Calculated properties

Crystal; Symmetry; Method; Result
PtCu5; Cmmm; r²SCAN; "hull distance 7 meV atom⁻¹; energy of cohesion 4.30 eV atom⁻¹; DOS at the Fermi level 0.28 per eV per atom; bare Sommerfeld coefficient 3.96 mJ/(mol K²); density 11.67 g/cm³; SOC-corrected formation energy -0.097 eV atom⁻¹"
Ge4 La1 Pd6; P6̄m2, #187; r²SCAN; "hull distance 7 meV atom⁻¹; energy of cohesion 4.68 eV atom⁻¹; DOS at the Fermi level 0.49 per eV per atom; bare Sommerfeld coefficient 12.8 mJ/(mol K²); density 9.60 g/cm³"
Ga6 Sc1 Zr1; P4/mmm, #123; r²SCAN; "hull distance 11 meV atom⁻¹; energy of cohesion 3.85 eV atom⁻¹; DOS at the Fermi level 0.29 per eV per atom; bare Sommerfeld coefficient 5.36 mJ/(mol K²); density 6.78 g/cm³"
Ti20Al3Si9; Pm; r²SCAN; "hull distance 21 meV atom⁻¹; energy of cohesion 5.25 eV atom⁻¹; DOS at the Fermi level 0.53 per eV per atom; bare Sommerfeld coefficient 40.0 mJ/(mol K²); density 4.26 g/cm³"
ZrZnAl; P63/mmc; r²SCAN; "hull distance 15 meV atom⁻¹; energy of cohesion 4.09 eV atom⁻¹; DOS at the Fermi level 0.33 per eV per atom; bare Sommerfeld coefficient 2.34 mJ/(mol K²); density 5.83 g/cm³"
Pt1 Sc1 Zn2; Fm3̄m, #225; r²SCAN; "hull distance 53 meV atom⁻¹; energy of cohesion 3.89 eV atom⁻¹; DOS at the Fermi level 0.32 per eV per atom; bare Sommerfeld coefficient 3.04 mJ/(mol K²); density 10.1 g/cm³; SOC-corrected formation energy -0.720 eV atom⁻¹"
Ho1 Zn2; Imma, #74; r²SCAN; "hull distance 0.0 meV atom⁻¹; DOS at the Fermi level 0.51 per eV per atom; bare Sommerfeld coefficient 3.60 mJ/(mol K²); density 8.49 g/cm³"
La1 Pd1 Y1; P2₁/c, #14; r²SCAN; "hull distance 44 meV atom⁻¹; energy of cohesion 4.62 eV atom⁻¹; DOS at the Fermi level 0.94 per eV per atom; bare Sommerfeld coefficient 6.63 mJ/(mol K²); density 6.48 g/cm³"
Ba5Zn4Al; P4/mmm; r²SCAN; "hull distance 65 meV atom⁻¹; energy of cohesion 2.11 eV atom⁻¹; DOS at the Fermi level 0.69 per eV per atom; bare Sommerfeld coefficient 16.2 mJ/(mol K²); density 4.73 g/cm³"
Au2 C1 N1 Nb4; P3̄m1, #164; r²SCAN; "hull distance 62 meV atom⁻¹; energy of cohesion 6.20 eV atom⁻¹; DOS at the Fermi level 0.49 per eV per atom; bare Sommerfeld coefficient 9.28 mJ/(mol K²); density 11.05 g/cm³; SOC-corrected formation energy -0.589 eV atom⁻¹"
Ir1 Sr1 Ti1; P4/nmm, #129; r²SCAN; "hull distance 61 meV atom⁻¹; energy of cohesion 5.11 eV atom⁻¹; DOS at the Fermi level 1.10 per eV per atom; bare Sommerfeld coefficient 7.80 mJ/(mol K²); density 7.02 g/cm³; SOC-corrected formation energy -0.575 eV atom⁻¹"
Ni1 O6 Pt1 Rh1; P3̄1c, #163; r2SCAN+U; "hull distance 100 meV atom⁻¹; DOS at the Fermi level 0.35 per eV per atom; bare Sommerfeld coefficient 7.29 mJ/(mol K²); density 7.94 g/cm³; SOC-corrected formation energy -0.783 eV atom⁻¹"
Mn4 S8 Sr1; R3̄m, #166; r²SCAN; "hull distance 35 meV atom⁻¹; energy of cohesion 4.01 eV atom⁻¹; DOS at the Fermi level 0.45 per eV per atom; bare Sommerfeld coefficient 13.9 mJ/(mol K²); density 3.17 g/cm³"
Pt7 Si2 Zn1; I4/mmm, #139; r²SCAN; "hull distance 0.0 meV atom⁻¹; energy of cohesion 5.68 eV atom⁻¹; DOS at the Fermi level 0.40 per eV per atom; bare Sommerfeld coefficient 9.4 mJ/(mol K²); density 16.23 g/cm³; SOC-corrected formation energy -0.583 eV atom⁻¹"
Ni2 Pd1; Pnma, #62; r²SCAN; "hull distance 77 meV atom⁻¹; energy of cohesion 4.40 eV atom⁻¹; DOS at the Fermi level 1.04 per eV per atom; bare Sommerfeld coefficient 7.32 mJ/(mol K²); density 10.18 g/cm³"
In3 Rh2; Immm, #71; r²SCAN; "hull distance 96 meV atom⁻¹; energy of cohesion 4.00 eV atom⁻¹; DOS at the Fermi level 0.38 per eV per atom; bare Sommerfeld coefficient 4.50 mJ/(mol K²); density 9.75 g/cm³"
Ca1 Sc2 Se3; Immm, #71; r²SCAN; "hull distance 67 meV atom⁻¹; energy of cohesion 4.88 eV atom⁻¹; DOS at the Fermi level 0.48 per eV per atom; bare Sommerfeld coefficient 6.78 mJ/(mol K²); density 4.63 g/cm³"
Ba2 Pd4 Sn3; Cmce, #64; r²SCAN; "hull distance 87 meV atom⁻¹; energy of cohesion 4.03 eV atom⁻¹; DOS at the Fermi level 0.55 per eV per atom; bare Sommerfeld coefficient 11.70 mJ/(mol K²); density 8.35 g/cm³; SOC-corrected formation energy -0.663 eV atom⁻¹"
Mn2 Pd8 S1; Immm, #71; r²SCAN; "hull distance 49 meV atom⁻¹; energy of cohesion 4.15 eV atom⁻¹; DOS at the Fermi level 0.36 per eV per atom; bare Sommerfeld coefficient 9.3 mJ/(mol K²); density 9.88 g/cm³"
Ti2NbZn; I4/mmm; r²SCAN; "hull distance 55 meV atom⁻¹; energy of cohesion 4.40 eV atom⁻¹; DOS at the Fermi level 0.85 per eV per atom; bare Sommerfeld coefficient 8.04 mJ/(mol K²); density 6.42 g/cm³"
Co1 Hf1 In1 Ti1; P4mm, #99; r²SCAN; "hull distance 77 meV atom⁻¹; energy of cohesion 4.81 eV atom⁻¹; DOS at the Fermi level 0.46 per eV per atom; bare Sommerfeld coefficient 4.32 mJ/(mol K²); density 9.51 g/cm³; SOC-corrected formation energy -0.268 eV atom⁻¹"
Mg2AgGa; P4/mmm; r²SCAN; "hull distance 29 meV atom⁻¹; energy of cohesion 2.45 eV atom⁻¹; DOS at the Fermi level 0.31 per eV per atom; bare Sommerfeld coefficient 2.88 mJ/(mol K²); density 5.15 g/cm³"
Mg5 Rh2 Zn5; C2/m, #12; r²SCAN; "hull distance 111 meV atom⁻¹; energy of cohesion 2.50 eV atom⁻¹; DOS at the Fermi level 0.40 per eV per atom; bare Sommerfeld coefficient 11.3 mJ/(mol K²); density 5.43 g/cm³"
Nb4 Rh1; R3̄m, #166; r²SCAN; "hull distance 81 meV atom⁻¹; energy of cohesion 6.41 eV atom⁻¹; DOS at the Fermi level 0.76 per eV per atom; bare Sommerfeld coefficient 9.00 mJ/(mol K²); density 9.25 g/cm³"
Cu6 Zn6 Zr1; Immm, #71; r²SCAN; "hull distance 12 meV atom⁻¹; energy of cohesion 3.07 eV atom⁻¹; DOS at the Fermi level 0.44 per eV per atom; bare Sommerfeld coefficient 13.4 mJ/(mol K²); density 8.23 g/cm³"
In7 La2 Mg12; P3̄, #147; r²SCAN; "hull distance 31 meV atom⁻¹; energy of cohesion 2.40 eV atom⁻¹; DOS at the Fermi level 0.40 per eV per atom; bare Sommerfeld coefficient 19.7 mJ/(mol K²); density 4.31 g/cm³"
DyMgAg; P-62m; r²SCAN; "hull distance 0.0 meV atom⁻¹; DOS at the Fermi level 0.75 per eV per atom; bare Sommerfeld coefficient 5.31 mJ/(mol K²); density 7.03 g/cm³"
Co2 Rh1 Zr8; C2/m, #12; r²SCAN; "hull distance 66 meV atom⁻¹; energy of cohesion 5.70 eV atom⁻¹; DOS at the Fermi level 0.65 per eV per atom; bare Sommerfeld coefficient 16.9 mJ/(mol K²); density 7.25 g/cm³"
C4 Ca3 Rh1; C2/m, #12; r²SCAN; "hull distance 24 meV atom⁻¹; energy of cohesion 5.56 eV atom⁻¹; DOS at the Fermi level 0.20 per eV per atom; bare Sommerfeld coefficient 3.68 mJ/(mol K²); density 3.51 g/cm³"
Al1 Fe1 Hf1; P6̄2m, #189; r²SCAN; "hull distance 125 meV atom⁻¹; energy of cohesion 5.15 eV atom⁻¹; DOS at the Fermi level 0.85 per eV per atom; bare Sommerfeld coefficient 6.03 mJ/(mol K²); density 9.12 g/cm³; SOC-corrected formation energy -0.279 eV atom⁻¹"
Ir1 Ni2 Si1; P4/mmm, #123; r²SCAN; "hull distance 51 meV atom⁻¹; energy of cohesion 5.66 eV atom⁻¹; DOS at the Fermi level 0.42 per eV per atom; bare Sommerfeld coefficient 4.00 mJ/(mol K²); density 12.02 g/cm³; SOC-corrected formation energy -0.384 eV atom⁻¹"
Nb2 Ta7; P3̄m1, #164; r²SCAN; "hull distance 9 meV atom⁻¹; energy of cohesion 7.62 eV atom⁻¹; DOS at the Fermi level 1.23 per eV per atom; bare Sommerfeld coefficient 26.19 mJ/(mol K²); density 14.85 g/cm³; SOC-corrected formation energy 0.000 eV atom⁻¹"